| Formula | Symmetry | Functional | Average volume per atom [Å^3/atom] |
|---|---|---|---|
| ordered MgTe0.8Se0.2 | I-4m2, tetragonal | HSEsol | 31.5 |